- Mg₂Si [Fm3̄m]: PET-OMAD-S (machine-learned potential) cell volume V (Z = 4) 252.7 Å³
- half-Heusler NiYSb: DFT (PBEsol) cell volume V 246.4 Å³, number of atoms in the cell 12
- TaHfSr₂O₆ [P4/mmm]: DFT (PBE) cell volume V 138.0 Å³, number of atoms in the cell 10
- V₂HgPt₂O₈ [Fddd]: PBE+U cell volume V (Z = 8) 1508 Å³
- Ac3Cu2CmO8 [P4mm]: r²SCAN+U cell volume V (14 atoms) 211.8 Å³, volume per atom 15.13 Å³
- Nb₂CAs MAX phase [P6₃/mmc]: r2SCAN meta-GGA cell volume V 115.0 Å³, number of formula units Z 2
- Ru₂ScB₂ [Fddd]: r2SCAN meta-GGA cell volume V 536.4 Å³, number of atoms in the cell 40, volume per atom 13.41 Å³
- MgErF₅ [Immm]: r2SCAN meta-GGA cell volume V (28 atoms) 315.6 Å³
- BaCuSeF [P4/nmm]: r²SCAN+rVV10 cell volume V (Z = 2) 160.4 Å³
- Fe₂NiAsTe₂ [P2₁/m]: r2SCAN meta-GGA cell volume V 276.0 Å³, number of formula units Z 2
- ordered Mg₀.₈Hg₀.₂Se [R3m]: r2SCAN meta-GGA cell volume V (hexagonal axes, 30 atoms) 807.9 Å³
- SnPbTe₂ [P4/mmm]: r2SCAN meta-GGA cell volume V (Z = 1) 134.7 Å³
- GeSi₇ [R3]: PET-OMat-S (machine-learned potential) cell volume V (hexagonal axes) 450.9 Å³, number of formula units Z 3
- ZnCuCd₂O₄ [P4̄2m]: HSEsol cell volume V (8 atoms) 102.3 Å³
- LaSe₅ [Cmcm]: r²SCAN+D3(BJ) cell volume V 693.5 Å³, number of formula units Z 4
- CuAlCl4 [I-4]: HSE06 hybrid DFT cell volume V (12 atoms) 334.3 Å³